{"compound": "Mg5In", "space_group": "P-62m", "method": "PET-OMat-S (machine-learned potential)", "unit-cell volume (6 atoms) [Å³]": 137.2, "volume per atom [Å³]": 22.86}